DFT results

DFT-r2SCAN gives LiBO2 in Cmc21 an E_f of -2.5 eV per atom. When LiBO2 (monoclinic, P21/c) is measured, the formation enthalpy is -1018 kJ/mol, or -2.638 eV/atom.

r2SCAN+SOC predicts that holes in the valence band of Mg6O8Zr in Fm-3m has a Seebeck coefficient at 900 K and a carrier concentration of 1e+18 cm⁻³ of 875 μV K⁻¹, a Seebeck coefficient at 900 K and a carrier concentration of 1e+19 cm⁻³ of 677 μV K⁻¹, a Seebeck coefficient at 900 K and a carrier concentration of 1e+20 cm⁻³ of 478 μV K⁻¹ and a Seebeck coefficient at 900 K and a carrier concentration of 1e+21 cm⁻³ of 279 μV K⁻¹.

DFT-r2SCAN gives LaNi2Si2 in I4/mmm a mean atomic volume of 16 Å³/atom.

DFT-r2SCAN gives CaCe2F4Se2 in I4/mmm a convex hull distance ΔE_hull of 9 meV/atom, an atomisation energy per atom of 5.63 eV per atom and a mass per unit volume of 5.71 g/cm^3.

r2SCAN+rVV10 gives GaTe in C2/m an avg. Bader vol. (Ga) of 20.7 Å³ and an avg. Bader vol. (Te) of 43.6 Å³.

DFT-r2SCAN predicts that IrRu5 in Cmmm (-3% biaxial strain in the (001) plane) has a longest Ru–neighbour distance in the first coordination sphere of 2.697 angstrom and a (001) out-of-plane strain of 2.827 %.

DFT-HSE06 gives BaCu2SnTe4 in P3121 a calculated band gap of 0.9 eV.

r2SCAN+rVV10 predicts that V2Te in P4/nmm has an area-normalized exfoliation energy of 31.9 meV Å⁻², an energy of exfoliation of 56 meV/atom, a density of states D(EF) of the free-standing layer of 0.54 per eV per atom, a Φ_monolayer of 4.00 eV and a net magnetic moment of the monolayer of 0.45 μB per formula unit.

r2SCAN+U predicts that CrO9P3 in P21/c has a shortest P–O bond length of 1.48 angstrom and a shortest Cr–O bond length of 1.96 angstrom.

DFT-r2SCAN predicts that an interstitial H atom (H_i) in O0.6667Sn0.3333 glass (mean across sites, Fermi energy at the valence band edge, with molecular H2 as the reference state) (remark: the same calculation in HSE06 failed its lab check; a learned potential made the glass) has a formation energy E^f[X^q] at q = +1 of -2.75 eV.

MACE-MPA-0 (machine-learned potential) gives zircon-type O4PSc (under uniaxial strain of +0.8% in the [100] direction) an elastic strain energy of 0.404 meV/atom and a uniaxial stress (+ tensile, − compressive) of 1.458 GPa.

r2SCAN shifted to the HSE06 gap predicts that cubic elpasolite Cs2F6KY has a n(0) of 1.47, a high-frequency dielectric constant of 2.16, a RI at 589 nm of 1.48, a V-number of 88, a threshold energy for direct absorption of 1 per micrometer of 8.86 eV and a calculated absorption onset energy minus bandgap of 0.09 eV.

DFT-HSE06 predicts that AuCu2In8Ni in I4/mmm has an arithmetic mean of the Voigt and Reuss shear moduli of 33.62 GPa, a polycrystalline Young's modulus (Hill) of 87.08 GPa, an elastic tensor component C11 of 104.1 GPa, an elastic tensor component C12 of 54.00 GPa, an elastic tensor component C13 of 50.91 GPa and an elastic tensor component C33 of 117.2 GPa.

rev-vdW-DF2 predicts that InLiSSe in I212121 has a lowest q = 0 optical phonon frequency ν_opt (minus sign if imaginary) of 71.11 cm^-1.

r2SCAN+SOC predicts that holes in the valence band of LiMoS2 in P-1 (remark: The undoped crystal's own electrons and holes change the coefficient by 10 μV/K or more up to 10¹⁹ per cm³ at 900 K, and the second set's often at heavier doping and lower temperature too. Those values hang on the gap, and on giving electrons and holes the same relaxation time. r2SCAN usually makes a gap too narrow. HSE06 gives these bands a gap of 1.59 eV) has a peak thermoelectric power factor per relaxation time at 300 K of 13 ×10¹⁰ W/(m K² s), a peak thermoelectric power factor per relaxation time at 600 K of 19 ×10¹⁰ W/(m K² s) and a peak thermoelectric power factor per relaxation time at 900 K of 23 ×10¹⁰ W/(m K² s).

DFT-r2SCAN gives GeO8P2Sr in C2/m (remark: without LO-TO splitting) a highest phonon wavenumber at q = 0 (without LO–TO splitting) of 1208 cm^-1.

r2SCAN with HSE06 band edges gives a S atom occupying an O lattice site (SO) in post-aragonite BaCO3 (atomic position 4e: 0.25, 0.55, 0.63) (remark: further charges may be stable) a charge-state transition level (0/1+) referenced to the VBM of 0.87 eV and a charge-state transition level (0/1+) under the CBM of 5.60 eV.

DFT-r2SCAN gives MoPt2Si3 in Pmc21 a mass per unit volume of 10.73 g/cm^3, a formation energy with respect to competing phases of -13 meV/atom, an atomisation energy per atom of 5.81 eV per atom and a DOS(EF) of 0.18 per eV per atom.

r2SCAN+U predicts that Ca2TaWO6 in P21/c (at 300 K) has a lattice thermal conductivity along the a axis of 6.1 W m⁻¹ K⁻¹, a κL,b of 6.0 W m⁻¹ K⁻¹ and a lattice thermal conductivity along the c axis of 5.9 W m⁻¹ K⁻¹.

r2SCAN+U gives CO4Pu in P63/mmc an E_f of -2.5 eV per atom.

DFT-r2SCAN gives Mn2Pd6Sb in C2/m a 46 component of the elastic stiffness tensor in Voigt notation of -6.2 GPa.

DFT-r2SCAN predicts that Ti5NiIr4 in P4/mmm has a shortest Ti–Ni bond length of 2.59 angstrom and a shortest Ti–Ir bond length of 2.67 angstrom.

PBEsol+DMFT predicts that AlFe2Pd8(100) in C2/m (6.6 Å thick film) has a largest long-lived d-shell local moment in the paramagnetic state of 3.115 μ_B and a largest instantaneous d-electron local moment of 3.193 μ_B.

r2SCAN+rVV10 predicts that NaGdSe2 in R-3m (at 600 K) has a cubic anharmonic force as a percentage of the harmonic force at classical thermal displacements of 29, a percentage share of four-phonon interactions in the scattering of heat-conducting phonons of 19 and a percentage contribution of tunneling to thermal conductivity of 8.